Computed values

r²SCAN+U run on monoclinic V3O5F3 in Cc, No. 9 finished: elastic stiffness C44 = 45.4 GPa, elastic stiffness C55 = 37.1 GPa, elastic stiffness C66 = 22.8 GPa, elastic stiffness C15 = -9.7 GPa, elastic stiffness C25 = -0.8 GPa, elastic stiffness C35 = -2.1 GPa